Simulation summary

PBEsol gives Ba2SbVO6 (Fm-3m) (remark: another spin order may be lower) a total magnetic moment per formula unit of 2.0 μB.